DFT results

r²SCAN+rVV10 predicts that BaB4S7 [Pmn21] has a volume per atom of 16.5 Å^3/atom.